Computed values

Rb3As2Cl9 (P-3m1) | HSE06 hybrid DFT | calculated band gap 3.06 eV
InAu2Bi (Amm2) | HSE06 hybrid DFT | calculated band gap 0.00 eV
tetragonal Ti4O5(100)/hexagonal Ti(0001) | r2SCAN+rVV10 | work of separation 3.46 J/m² | shortest distance across 2.08 Å | contact potential -1.94 eV
Pd12AgSn3 (P4/mmm) | r2SCAN meta-GGA | reflectance (450 nm) 60 % | reflectance (550 nm) 62 % | reflectance (633 nm) 64 % | reflectance (650 nm) 65 %